| crystal | symmetry | case | functional | average nearest-neighbor distance at the 6-coordinate dopant site [angstrom] | change in cell volume per atom [%] |
|---|---|---|---|---|---|
| AuCu6Sn5 intermetallic | Pm, monoclinic | germanium atom occupying a tin lattice site (GeSn) (site 4 of 5), substitution level 1/10 | DFT (r2SCAN) | 2.522 | -3.592 |